Task: estimate the HSE result for ilmenite-type ZnGeO3 (R-3).
Answer: computed bandgap 4.42 eV

Q: What does HSE give for trigonal CsPtTeO6 (P312)?
A: The computed bandgap is 1.15 eV.

Task: estimate the GGA-PBEsol result for monoclinic Rb2In2As2O (C2/m).
Answer: computed bandgap 0.79 eV

Task: estimate the GGA-PBEsol result for orthorhombic CSi2Ge3 (Imm2).
Answer: computed bandgap 0.00 eV

Q: What does r²SCAN give for tetragonal LaNiRhSn2 (P4/nmm) (-1.5% (001) biaxial strain)?
A: The computed bandgap is 0.00 eV.

Task: estimate the MVS result for monoclinic AlNbO4 (P21/c).
Answer: computed bandgap 2.33 eV

Task: estimate the HSE12s result for TaNb2Mo (Immm) (on the lattice of HfNb2Mo).
Answer: computed bandgap 0.00 eV

Task: estimate the HSE result for trigonal WCrSi4C6 (P3m1) (+0.8% (0001) biaxial strain).
Answer: computed bandgap 0.00 eV

Task: estimate the r²SCAN result for tetragonal CaCd4O5 (I4/m).
Answer: computed bandgap 0.85 eV

Task: estimate the M08-SO result for cubic NaLi3TiS4 (P-43m).
Answer: computed bandgap 6.14 eV

Task: estimate the r²SCAN result for orthorhombic La2Pt6ZnP (Pmmn).
Answer: computed bandgap 0.00 eV

Task: estimate the DFT-LDA result for monoclinic Cd3Sc3Sb3SeS2 (Cm).
Answer: computed bandgap 0.33 eV